{"formula": "MoN2", "sg": "P6_3/mmc, hexagonal", "case": "(10-12)-oriented surface, MoN2 termination above MoN2, from the bulk band edges", "xc": "r²SCAN", "surface ionization energy [eV]": 5.03}
{"formula": "LaMnGe", "sg": "Pmmn, orthorhombic", "case": "90° spiral magnetic order", "xc": "AM05", "magnetic moment [μB/atom]": 0.00}
{"formula": "RbUO2(AsO4)", "sg": "C2/c, monoclinic", "xc": "r²SCAN", "energy above hull [meV/atom]": 0.0, "cohesive energy [eV/atom]": 5.33, "density [g/cm³]": 4.83, "formation energy with spin-orbit coupling [eV/atom]": -2.439}
{"formula": "alpha-Al2O3", "sg": "R-3c", "case": "Ti on Al's site", "xc": "r2SCAN with HSE06 band edges", "transition level above valence band (+1/0) [eV]": 4.48, "transition level below conduction band (+1/0) [eV]": 3.62, "transition level above valence band (0/-1) [eV]": 6.39, "transition level below conduction band (0/-1) [eV]": 1.71}
{"formula": "Si2CGe", "sg": "P-4m2, tetragonal", "case": "-1.5% uniaxial deformation along [100]", "xc": "GFN1-xTB (tight binding)", "volume [Å³/atom]": 16.1}
{"formula": "CaZrO3/BaHf0.25Ge0.75O3 on SrSnO3(001)", "xc": "a dielectric-dependent hybrid with spin–orbit coupling", "remark": "this method failed a lab check: barrier for electrons", "electron barrier from the first layer into the second [eV]": -2.35}
{"formula": "KPO2NH", "sg": "R-3, rhombohedral", "xc": "r²SCAN", "strongest infrared line [cm-1]": 3298, "strongest infrared line's intensity [km/mol]": 708, "total infrared intensity [km/mol]": 3201, "highest polar longitudinal frequency [cm-1]": 3326}
{"formula": "Mg2Cd4Se2S3Te", "sg": "Cm, monoclinic", "case": "strained +1.8% in shear between [100] and [010]", "xc": "GGA-PBEsol", "electron effective mass [m_e]": 0.12}
{"formula": "C6H9NO4S", "sg": "P2_1/c, monoclinic", "case": "at 2 GPa", "xc": "HSEsol", "calculated smallest direct gap [eV]": 4.827}
{"formula": "ilmenite-type NaNbO3", "case": "(10-14)-oriented surface", "xc": "r²SCAN", "surface energy [J/m2]": 0.60}
{"formula": "Zr2Zn2In", "sg": "Cmmm, orthorhombic", "case": "(130)-oriented surface", "xc": "r²SCAN", "surface energy [J/m2]": 1.66}
{"formula": "Sr2AuAs", "sg": "Fm-3m", "case": "electrons", "xc": "HSE06 with spin–orbit coupling", "highest power factor over relaxation time (300 K) [×10¹⁰ W/(m K² s)]": 32, "highest power factor over relaxation time (600 K) [×10¹⁰ W/(m K² s)]": 93, "highest power factor over relaxation time (900 K) [×10¹⁰ W/(m K² s)]": 150}